Simulation summary

Formula  Symmetry  Theory  Result
K$_2$AcReN$_4$  I$\bar{4}$  r2SCAN shifted to the HSE06 gap  refractive index at 589 nm (across c) 2.37; refractive index at 589 nm (along c) 2.29
NaLi$_2$RuH$_5$  Immm  DFT-r2SCAN  mean Bader charge (Na) 0.84 e; mean Bader charge (Li) 0.88 e; mean Bader charge (Ru) 0.09 e; mean Bader charge (H) -0.54 e